First-principles data

Q: What does r2SCAN give for InSn2V9 [No. 131]?
A: The magnetization M is 0.00 Bohr magnetons per atom.

Q: What does r2SCAN give for Ge10Rh4Y5 [No. 127]?
A: The elastic tensor component C11 is 207 GPa, the elastic tensor component C12 is 66.9 GPa, the elastic tensor component C13 is 74.1 GPa, the elastic tensor component C33 is 199 GPa, the elastic tensor component C44 is 45.0 GPa and the elastic tensor component C66 is 62.7 GPa.

Task: estimate the HSE06+SOC result for stannite Cu2CdSiTe4 [I-42m].
Answer: Seebeck coefficient Sa of the undoped material at 600 K -344 μV K⁻¹, Seebeck coefficient Sa of the undoped material at 900 K -243 μV K⁻¹, thermoelectric power of the undoped crystal parallel to the c axis at 600 K -133 μV K⁻¹ and thermoelectric power of the undoped crystal parallel to the c axis at 900 K -76 μV K⁻¹

Q: What does r2SCAN give for CdCu2Se4Si [No. 121]?
A: The Vzz at the Si nucleus is -0.21 ×10²¹ V/m², the quadrupole asymmetry parameter for silicon is 0.00, the Vzz at the Se nucleus is 22.9 ×10²¹ V/m² and the quadrupole asymmetry parameter for selenium is 0.29.